First-principles data

CsTeSe3 in P21/c, (001) surface, 19.6 Å film by HSE => computed VBM–CBM gap 1.4 eV
Ti₄NbS₅Se₅ in P3m1 by r2SCAN+rVV10 => computed VBM–CBM gap 0.0 eV
Na₃Al(PO₄)₂ in C2/m by HSE => computed VBM–CBM gap 6.7 eV
Sc2SnS4 in Cmcm by HSE => computed VBM–CBM gap 1.2 eV
Ca4Te3Se in Cmmm by HSE => computed VBM–CBM gap 2.3 eV
MgZn₄S₄Se in R3m, +2% (0001) biaxial strain by SOGGA => computed VBM–CBM gap 1.6 eV
LaSBr (lanthanum sulfide bromide) in Pbca by HSE06+D3 => computed VBM–CBM gap 3.5 eV
Cd4As2I3 in Pa-3 by r2SCAN0 => computed VBM–CBM gap 3.1 eV
Be₂Cd₂ZnHgS₆ in Cm, sheared by +0.75% between the [100] and [010] axes by HSE => computed VBM–CBM gap 2.4 eV
HgC₁₂N₆H₈Cl₂ in P-1 by HSE => computed VBM–CBM gap 2.6 eV
MnTaNb₂S₆ in C222₁ by r2SCAN+rVV10 => computed VBM–CBM gap 0.0 eV
KHg2(SO3)Cl3 in Cmc21 by HSE => computed VBM–CBM gap 3.9 eV